Calculated properties

Ca2ZrRh4As3 (space group P-4m2, no. 115) by r2SCAN → energy above hull 67 meV/atom, cohesive energy 4.96 eV/atom, states at Fermi level 0.42 per eV per atom, unenhanced Sommerfeld coefficient 9.9 mJ/(mol K²), density 7.32 g/cm³
CaMgCuAl (space group C2/m) by r2SCAN → energy above hull 64 meV/atom, cohesive energy 3.01 eV/atom, states at Fermi level 0.59 per eV per atom, unenhanced Sommerfeld coefficient 5.52 mJ/(mol K²), density 3.03 g/cm³